- LaCu2Al4Si (P4/nmm): r2SCAN meta-GGA average La Bader charge 1.41 e, average Cu Bader charge -2.43 e, average Al Bader charge 1.37 e, average Si Bader charge -2.04 e
- HfMoP (No. 189): r2SCAN meta-GGA average Hf Bader charge 1.57 e, average Mo Bader charge -0.04 e, average P Bader charge -1.53 e